DFT results

[r2SCAN] AgCm₃SnS₇ (P6₃, no. 173): net magnetic moment = 7 μB per formula unit, spontaneous magnetization = 0.30 T